First-principles data

Ta2O5 (space group I-4) / r²SCAN, harmonic / minimum optical phonon frequency at q = 0 (r2SCAN, imaginary given as negative): 36 cm-1 / ω_max(Γ) (r2SCAN, no LO-TO splitting): 1021 cm-1 / lowest r2SCAN phonon frequency at zone-boundary points q = G/2 (negative if imaginary): 30 cm-1 / largest-magnitude imaginary frequency in the r2SCAN phonon spectrum (shown as negative, 0 if none): 0 cm-1 / highest r2SCAN phonon frequency: 1059 cm-1 / phonon DOS centroid (r2SCAN): 372 cm-1
tin dichloride (space group P31m) / r²SCAN+rVV10, harmonic / minimum optical phonon frequency at q = 0 (r2SCAN, imaginary given as negative): -12 cm-1 / ω_max(Γ) (r2SCAN, no LO-TO splitting): 257 cm-1 / lowest r2SCAN phonon frequency at zone-boundary points q = G/2 (negative if imaginary): -33 cm-1 / largest-magnitude imaginary frequency in the r2SCAN phonon spectrum (shown as negative, 0 if none): -33 cm-1 / highest r2SCAN phonon frequency: 272 cm-1
Li6TlGe (space group P4/mmm), at: M / r²SCAN, harmonic / minimum optical phonon frequency at q = 0 (r2SCAN, imaginary given as negative): 66 cm-1 / ω_max(Γ) (r2SCAN, no LO-TO splitting): 416 cm-1 / lowest r2SCAN phonon frequency at zone-boundary points q = G/2 (negative if imaginary): 14 cm-1 / largest-magnitude imaginary frequency in the r2SCAN phonon spectrum (shown as negative, 0 if none): 0 cm-1 / highest r2SCAN phonon frequency: 431 cm-1 / phonon DOS centroid (r2SCAN): 240 cm-1
antimony(V) chloride (space group P6₃/mmc) / r²SCAN+D4, harmonic / minimum optical phonon frequency at q = 0 (r2SCAN, imaginary given as negative): -13 cm-1 / ω_max(Γ) (r2SCAN, no LO-TO splitting): 383 cm-1 / lowest r2SCAN phonon frequency at zone-boundary points q = G/2 (negative if imaginary): -13 cm-1 / largest-magnitude imaginary frequency in the r2SCAN phonon spectrum (shown as negative, 0 if none): -13 cm-1 / highest r2SCAN phonon frequency: 402 cm-1
cupric telluride (space group F-43m) / r²SCAN+rVV10, harmonic / minimum optical phonon frequency at q = 0 (r2SCAN, imaginary given as negative): 191 cm-1 / ω_max(Γ) (r2SCAN, no LO-TO splitting): 191 cm-1 / lowest r2SCAN phonon frequency at zone-boundary points q = G/2 (negative if imaginary): 43 cm-1 / largest-magnitude imaginary frequency in the r2SCAN phonon spectrum (shown as negative, 0 if none): 0 cm-1 / highest r2SCAN phonon frequency: 197 cm-1 / phonon DOS centroid (r2SCAN): 128 cm-1
V₂Nb₃K₃O₁₄ (space group P-3m1) / r²SCAN+rVV10, harmonic / minimum optical phonon frequency at q = 0 (r2SCAN, imaginary given as negative): -115 cm-1 / ω_max(Γ) (r2SCAN, no LO-TO splitting): 1026 cm-1 / lowest r2SCAN phonon frequency at zone-boundary points q = G/2 (negative if imaginary): -114 cm-1 / largest-magnitude imaginary frequency in the r2SCAN phonon spectrum (shown as negative, 0 if none): -115 cm-1 / highest r2SCAN phonon frequency: 1048 cm-1
SnCs₂GeCl₆ (space group Fm-3m) / r²SCAN, harmonic / minimum optical phonon frequency at q = 0 (r2SCAN, imaginary given as negative): -122 cm-1 / ω_max(Γ) (r2SCAN, no LO-TO splitting): 246 cm-1 / lowest r2SCAN phonon frequency at zone-boundary points q = G/2 (negative if imaginary): -117 cm-1 / largest-magnitude imaginary frequency in the r2SCAN phonon spectrum (shown as negative, 0 if none): -122 cm-1 / highest r2SCAN phonon frequency: 249 cm-1